With DFT (r2SCAN), we obtain for tin niobium oxide (SnNbO4) [Cm] (remark: signs depend on the cell's orientation) a piezoelectric stress coefficient (e31) of 0.61 C/m², a piezoelectric stress coefficient (e32) of -1.70 C/m², a piezoelectric stress coefficient (e33) of 0.52 C/m² and a piezoelectric stress coefficient (e35) of 0.56 C/m².